Formula	Space group	Theory	Result
KBe₂BO₃F₂	R32	r²SCAN+D3(BJ)	cell volume V (hexagonal axes) 304.9 Å³; number of formula units Z 3; volume per atom 11.29 Å³
TiMo₇	P4/mmm	EAM (force field)	volume of the conventional unit cell (8 atoms) 126.4 Å³